When an In vacancy in Bi$_4$In$_2$S$_9$ (P$\bar{3}$c1, no. 165) (at the allowed chemical potentials that minimize its formation energy) is calculated with r²SCAN+rVV10 with HSE06 band edges, the formation energy with Fermi level in mid gap is 0.62 eV.